Formula; Symmetry; Case; Method; Calculated E_gap [eV]; observed
Sn2Lu; -; slab cut parallel to the (001) plane, thickness: approx. 8 Å; HSE12s; 0.00; -
alpha-P4S3; Pnma; -; DFT (r2SCAN); 2.88; -
PuCe2Na3S6; C2/m, monoclinic; -; hybrid DFT (HSE06); 2.81; -
iron monosilicide; P21/c, monoclinic; -; hybrid DFT (HSE06); 0.00; FeSi (ε, B20, P213): band gap 0.06 eV